We ran r²SCAN on Cr2S3 (space group Pnma) and found that its unit-cell volume is 362.4 Å³, its number of formula units Z is 4 and its volume per atom is 18.12 Å³.